DFT results

Crystal & Space group & Method & Result \\
\hline
Gd3Y5O12 & P1 & DFT-r2SCAN & E above hull 1 meV atom⁻¹; cohesive energy Ec 7.15 eV atom⁻¹; crystallographic density Dx 6.04 g/cm³ \\
monoclinic Rb2AuAsS4 & P21/m & r²SCAN+rVV10 & E above hull 0.0 meV atom⁻¹; cohesive energy Ec 3.38 eV atom⁻¹; crystallographic density Dx 4.22 g/cm³; formation energy per atom including spin-orbit coupling -0.767 eV atom⁻¹ \\
Ga5O7(OH) & P63mc & DFT-r2SCAN & E above hull 10 meV atom⁻¹; cohesive energy Ec 4.78 eV atom⁻¹; crystallographic density Dx 5.96 g/cm³ \\
orthorhombic Sr3CoTaO7 & Aea2 & r²SCAN+U & E above hull 26 meV atom⁻¹; crystallographic density Dx 6.30 g/cm³; formation energy per atom including spin-orbit coupling -2.889 eV atom⁻¹ \\